Within PBEsol+DMFT, WMoHfN3 in Imm2 (at p = 7.5 GPa) is found to have an electronic heat capacity coefficient γ of 7.866 mJ/(mol K²).